[r²SCAN] Ca4(CN2)N2 in Pnma, No. 62: rms displacement along one axis at 0 K (Ca) = 0.048 Å, rms displacement along one axis at 0 K (C) = 0.061 Å, rms displacement along one axis at 0 K (N) = 0.066 Å